Calculated properties

We ran DFT (r2SCAN) on a (1 1 1)-oriented cubic Laves phase NbCo2 surface (Nb-terminated, with Co beneath) and found that its WF is 4.13 eV.